Simulation summary

With LDA, we obtain for the Cl_C defect (site 2 of 2) in Ga2Ta5C3 (R-3m) (16.7% Cl) a density of states within about 0.4 eV of the Fermi energy of 0.372 states/eV per atom.